At the r2SCAN level, MgAu2Ga [P63/mmc] shows a volume of the conventional unit cell (Z = 2) of 144.7 Å³. At the r2SCAN level, BeHgSi2As4 [No. 82] shows a volume of the conventional unit cell (Z = 2) of 342.5 Å³.